DFT results

A15 V3Ge | PET-OMat-S (machine-learned potential) | unit cell volume (8 atoms): 108.1 Å³
TiPd7Cu4 (P-3m1) | MACE-MPA-0 (machine-learned potential) | unit cell volume (12 atoms): 172.1 Å³
Pb3Zn2S5 (I4/mmm) | r²SCAN | unit cell volume: 464.7 Å³ | number of formula units Z: 2 | volume per atom: 23.23 Å³
ZrGe2SiO8 (P3m1, trigonal) | AM05 | unit cell volume: 269.4 Å³ | number of atoms in the cell: 12
Tl2O (R-3m) | MACE-MPA-0 (a learned potential that was trained on PBE), at its own relaxed structure and not DFT's | unit cell volume (hexagonal axes, Z = 6): 479.3 Å³
hafnium titanium vanadium nitride (HfTiVN3) (C2/m, monoclinic) | GGA-PBE | unit cell volume: 243.8 Å³ | number of formula units Z: 4
FeCo3Ni2Zn2N2 (Fmmm, orthorhombic) | PET-OMat-S (machine-learned potential) | unit cell volume: 424.5 Å³ | number of formula units Z: 4
calcium hafnium lead oxide (Ca2HfPbO6) (P4/mmm, tetragonal) | TPSS | unit cell volume: 144.1 Å³ | number of formula units Z: 1 | volume per atom: 14.41 Å³